First-principles data

Formula	Space group	Theory	Result
Sc₃Te	P2₁/m, no. 11	r2SCAN	scandium 3d occupation number per atom 1.9; mean energy of the filled scandium 3d states measured from the Fermi level -1.16 eV; tellurium 5s occupation number per atom 1.7; mean energy of the filled tellurium 5s states measured from the Fermi level -12.63 eV; tellurium 5p occupation number per atom 4.6; mean energy of the filled tellurium 5p states measured from the Fermi level -4.44 eV
Br₄GaK₂Na	P2/m, no. 10	r²SCAN+rVV10	potassium 3p occupation number per atom 6.0; barycentre of the filled part of the K 3p band referenced to the valence band edge E_v -12.77 eV; gallium 4s occupation number per atom 1.9; barycentre of the filled part of the Ga 4s band referenced to the valence band edge E_v -2.78 eV; gallium 4p occupation number per atom 0.9; bromine 4p occupation number per atom 5.6
Ba₂In₇Mg₁₂	P3̄, no. 147	r2SCAN	barium 5p occupation number per atom 6.0; mean energy of the filled barium 5p states measured from the Fermi level -13.87 eV; indium 5s occupation number per atom 1.7; mean energy of the filled indium 5s states measured from the Fermi level -5.60 eV; indium 5p occupation number per atom 3.6; mean energy of the filled indium 5p states measured from the Fermi level -1.80 eV
Fe₆MnP₄	P6̄m2, no. 187	r2SCAN	manganese 3d occupation number per atom 5.6; mean energy of the filled manganese 3d states measured from the Fermi level -3.45 eV; iron 3d occupation number per atom 6.9; mean energy of the filled iron 3d states measured from the Fermi level -2.75 eV; phosphorus 3p occupation number per atom 3.8; mean energy of the filled phosphorus 3p states measured from the Fermi level -5.71 eV